Simulation summary

crystal	space group	method	remark	result
CaLa5Sn3	No. 193	DFT-r2SCAN	-	total magnetic moment 3.44 μB per formula unit
KNaMgBr2Cl2	Pnma	DFT-r2SCAN	-	net moment per formula unit 0.00 μB
RbCuZrSe3	No. 63	DFT-PBE	-	total magnetic moment 0.00 μB/formula unit
Ba2Y2S5	No. 10	DFT-r2SCAN	-	total spin moment per formula unit 0.00 μB
Nb4MoOs3	No. 229	DFT-PBE	-	magnetic moment 0.00 μB per formula unit
FeSn2	Fmmm	DFT-r2SCAN	-	total magnetic moment 0.00 μB per formula unit
Li3Ba2EuBi3	No. 193	r2SCAN+rVV10	the magnetic order is undecided	total magnetic moment per formula unit 7.00 Bohr magnetons
SrNiO3	No. 12	r2SCAN+U+rVV10	-	net magnetic moment 0.00 μB per formula unit
Sc6CuSe2	No. 189	DFT-r2SCAN	-	magnetic moment 0.61 μB per formula unit
Mg6GeN2Se	P4/mmm	DFT-HSE06	-	total magnetic moment per formula unit 0.00 Bohr magnetons
CuSi26C27	No. 216	DFT-r2SCAN	-	total spin moment 0.00 μB/formula unit
Al4TiO8	No. 12	DFT-r2SCAN	-	magnetic moment 0.00 μB/formula unit